1. wurtsalt ZrZnN2 (P3m1), temperature: 300: self-consistent phonons (a learned potential corrected by r2SCAN, on DFT's structure as the potential relaxed it when warm) vibrational free energy at 300 K by SCPH in a potential corrected to r2SCAN 33.7 meV per atom, vibrational entropy at 300 K by SCPH in a potential corrected to r2SCAN 82.0 J/(mol K), temperature from which it is stable by SCPH in a potential corrected to r2SCAN 0.0 K, anharmonicity σ, without zero-point motion, at 300 K by SCPH in a potential corrected to r2SCAN 0.22
2. KLi3B4O8 (R-3): r2SCAN isochoric heat capacity (50 K) 24 J/(mol K), isochoric heat capacity (100 K) 75 J/(mol K), isochoric heat capacity (200 K) 166 J/(mol K), isochoric heat capacity (298 K) 232 J/(mol K), isochoric heat capacity (600 K) 330 J/(mol K), isochoric heat capacity (1000 K) 370 J/(mol K)
3. Al2Mo3GeSi3 (C2): r2SCAN energy above hull 22 meV/atom, cohesive energy 5.03 eV/atom, states at Fermi level 0.52 per eV per atom, unenhanced Sommerfeld coefficient 11.07 mJ/(mol K²), density 6.50 g/cm³
4. Li2CaUF8 (I-4): harmonic phonons (r2SCAN+U, with PBEsol+U's Born charges) vibrational entropy at 298 K by r2SCAN+U 282 J/(mol K), harmonic heat capacity at 298 K by r2SCAN+U 254 J/(mol K), lowest phonon among the waves that double the cell (negative if imaginary) by r2SCAN+U 50 cm⁻¹, ratio of the lowest phonon gap's upper edge to its lower (1 if there is no gap) by r2SCAN+U 1.05, highest phonon at Γ without the LO shift by r2SCAN+U 490 cm⁻¹, lowest optical phonon at Γ (negative if imaginary) by r2SCAN+U 117 cm⁻¹
5. Sc8Se (P-62m): r2SCAN energy above hull 12 meV/atom, cohesive energy 4.26 eV/atom, states at Fermi level 1.09 per eV per atom, unenhanced Sommerfeld coefficient 23.04 mJ/(mol K²), density 3.47 g/cm³
6. villiaumite (NaF): r2SCAN, harmonic ratio of the lowest phonon gap's upper edge to its lower (1 if there is no gap) by r2SCAN 1, zero-point energy by r2SCAN 43.2 meV per atom, vibrational entropy at 298 K by r2SCAN 49.2 J/(mol K); vs lab value: standard entropy = 51.5 J/(mol K) (villiaumite, 298 K)
7. KNO2 (Cm), temperature: 300: self-consistent phonons (a learned potential corrected by r2SCAN, on DFT's structure as the potential relaxed it when warm) vibrational free energy at 300 K by SCPH in a potential corrected to r2SCAN 22.8 meV per atom, vibrational entropy at 300 K by SCPH in a potential corrected to r2SCAN 114.4 J/(mol K), temperature from which it is stable by SCPH in a potential corrected to r2SCAN 0.0 K, anharmonicity σ, without zero-point motion, at 300 K by SCPH in a potential corrected to r2SCAN 0.52; vs lab value: KNO2 (phase not stated): standard entropy = 152 J/(mol K) (298 K)
8. In2Zn2Y (I4/mmm): r2SCAN energy above hull 53 meV/atom, cohesive energy 2.75 eV/atom, states at Fermi level 0.20 per eV per atom, unenhanced Sommerfeld coefficient 2.40 mJ/(mol K²), density 7.06 g/cm³
9. CoSc3 (Pnma): r2SCAN energy above hull 19 meV/atom, cohesive energy 4.33 eV/atom, states at Fermi level 0.99 per eV per atom, unenhanced Sommerfeld coefficient 9.32 mJ/(mol K²), density 3.99 g/cm³
10. Zn3Ga2Cr12S24 (I-4m2): r2SCAN isochoric heat capacity (50 K) 127 J/(mol K), isochoric heat capacity (100 K) 418 J/(mol K), isochoric heat capacity (200 K) 771 J/(mol K), isochoric heat capacity (298 K) 894 J/(mol K), isochoric heat capacity (600 K) 988 J/(mol K), isochoric heat capacity (1000 K) 1009 J/(mol K)
11. TiIr2 (Cmmm): r2SCAN energy above hull 1 meV/atom, cohesive energy 7.16 eV/atom, states at Fermi level 0.56 per eV per atom, unenhanced Sommerfeld coefficient 3.93 mJ/(mol K²), density 16.49 g/cm³, formation energy with spin-orbit coupling -0.847 eV/atom
12. Ta5Nb4Pt (P4/mmm): r2SCAN energy above hull 64 meV/atom, cohesive energy 7.26 eV/atom, states at Fermi level 1.04 per eV per atom, unenhanced Sommerfeld coefficient 24.4 mJ/(mol K²), density 13.8 g/cm³, formation energy with spin-orbit coupling -0.146 eV/atom
13. Mn2WSi (Fm-3m), (110) surface plane, film 8.1 angstroms in thickness: PBEsol+DMFT electronic heat capacity coefficient γ 22.148 mJ/(mol K²)
14. CuCoSb2 (P-3m1): r2SCAN energy above hull 91 meV/atom, cohesive energy 3.43 eV/atom, states at Fermi level 0.65 per eV per atom, unenhanced Sommerfeld coefficient 6.08 mJ/(mol K²), density 8.52 g/cm³, formation energy with spin-orbit coupling -0.001 eV/atom
15. Pd2CuS4 (Fd-3m): r2SCAN energy above hull 44 meV/atom, cohesive energy 3.74 eV/atom, states at Fermi level 0.60 per eV per atom, unenhanced Sommerfeld coefficient 9.87 mJ/(mol K²), density 5.47 g/cm³
16. Ba2IrIn (Cm): r2SCAN+rVV10 energy above hull 127 meV/atom, cohesive energy 3.99 eV/atom, states at Fermi level 0.85 per eV per atom, unenhanced Sommerfeld coefficient 8.04 mJ/(mol K²), density 6.12 g/cm³, formation energy with spin-orbit coupling -0.299 eV/atom